Simulation summary

SnZr2CGe2 (#156) by vdW-DF-C09 → volume of the unit cell 128.8 Å³, number of formula units Z 1, volume per atom 21.47 Å³
Hg3SSe2 (#15) by BEEF-vdW → unit cell volume (Z = 4) 752.9 Å³
TaNb2Ru8Co (#8) by r2SCAN → conventional cell volume (Z = 2) 342.6 Å³, volume per atom 14.28 Å³
Ba2CdSeO6 (#225) by PET-OMAD-S (machine-learned potential) → volume of the unit cell 541.2 Å³, number of atoms in the cell 40
Na7Co4O12 (C2) by r2SCAN → volume of the unit cell (Z = 2) 465.5 Å³
chalcopyrite AgInS2 (I-42d) by PET-MAD-S 1.6 (machine-learned potential) → volume of the unit cell 393.9 Å³, number of formula units Z 4
HfNbN2 (#187) by PBEsol → unit-cell volume 44.49 Å³, number of atoms in the cell 4, volume per atom 11.12 Å³
Rb2Li2HfTe4 (#12) by PET-OMat-S (machine-learned potential) → unit cell volume 576.6 Å³, number of atoms in the cell 18
CaTi8S16 (#164) by r²SCAN+rVV10 → cell volume 505.2 Å³, number of atoms in the cell 25
SrCaBe4Al4N8 (#83) by r2SCAN → unit-cell volume 176.6 Å³, number of atoms in the cell 18
ilmenite-type TiSnO3 by HSE06+D3 → unit cell volume (hexagonal axes) 438.0 Å³, number of formula units Z 6
NbTa5 (#65) by SevenNet-l3i5 (machine-learned potential) → unit-cell volume (Z = 2) 219.9 Å³